Calculated properties

compound, symmetry, functional, result
Np2PuRb3Te6, No. 162, r²SCAN+rVV10, unit cell volume (12 atoms) 470.5 Å³
Ge2Si, No. 141, r²SCAN, unit cell volume 262.5 Å³; number of atoms in the cell 12; volume per atom 21.87 Å³
Th4UO10, R-3m, r²SCAN+U, "unit cell volume (hexagonal axes, Z = 3) 650.7 Å³"
K3HTe, Pm-3m, r²SCAN, unit cell volume (Z = 1) 152.1 Å³; volume per atom 30.42 Å³
B19 PtV, No. 51, DFT-LDA, unit cell volume (4 atoms) 54.07 Å³
As2In3, No. 166, r²SCAN, unit cell volume (hexagonal axes) 364.6 Å³; number of formula units Z 3; volume per atom 24.31 Å³
AsGa2In2P3, No. 115, r²SCAN, unit cell volume 188.1 Å³; number of formula units Z 1; volume per atom 23.51 Å³
Ge4Pb5Si3, No. 156, PET-OMat-S (machine-learned potential), unit cell volume (Z = 1) 358.3 Å³; volume per atom 29.86 Å³
InGaAl3P5, R3m, DFT-LDA, unit cell volume (hexagonal axes) 626.4 Å³; number of atoms in the cell 30; volume per atom 20.88 Å³
ScF3, Pm-3m, PET-MAD-S 1.6 (machine-learned potential), unit cell volume 65.47 Å³; number of atoms in the cell 4
NaO2V, No. 12, GGA-PBEsol, unit cell volume 80.06 Å³; number of formula units Z 2
Hg10PbS8TcTe4, No. 1, r²SCAN+rVV10, unit cell volume (Z = 1) 673.2 Å³